Calculated properties

Formula	Space group	Theory	Remark	Result
NbMoCo$_6$	P-6m2	MACE-MPA-0 (machine-learned potential)	-	unit-cell volume 94.99 Å³; number of atoms in the cell 8
AuCd$_2$GaS$_4$	I-42m	PET-MAD-S 1.6+D3(BJ) (machine-learned potential)	-	unit cell volume (16 atoms) 365.6 Å³; volume per atom 22.85 Å³
TiMoCSn	Pmm2	SevenNet-l3i5 (machine-learned potential)	-	volume of the unit cell 71.01 Å³; number of formula units Z 1; volume per atom 17.75 Å³
MoSn3S7Te	P3m1	r2SCAN+rVV10	-	conventional cell volume 274.1 Å³; number of atoms in the cell 12
CoVSe$_4$	Cmmm	SevenNet-0 (machine-learned potential)	-	conventional cell volume (12 atoms) 231.8 Å³
Cd$_3$Zn$_8$	C2/m	r2SCAN	doubtful: it relaxed to a cell whose proportions differ from the given one's by over 8%	unit cell volume 371.5 Å³; number of formula units Z 2
Cu$_7$V$_{12}$O$_{33}$	P-1	r2SCAN+U	-	cell volume 594.9 Å³; number of atoms in the cell 52
In2GaTe3	Immm	PET-MAD-S 1.6 (machine-learned potential)	-	unit cell volume (12 atoms) 344.0 Å³; volume per atom 28.67 Å³
VS	Cm	r2SCAN	-	unit cell volume 112.4 Å³; number of formula units Z 4; volume per atom 14.06 Å³
Ir2CoNi5Si8	Pm	GFN1-xTB (tight binding)	doubtful: it relaxed to a cell whose proportions differ from the given one's by over 8%	unit cell volume 224.6 Å³; number of formula units Z 1
Bi$_2$O$_3$	P-3m1	MACE-MPA-0 (machine-learned potential)	-	volume of the unit cell (Z = 1) 78.85 Å³
Ag2ZnCl6	C222	r2SCAN+rVV10	-	volume of the unit cell 418.9 Å³; number of formula units Z 2; volume per atom 23.27 Å³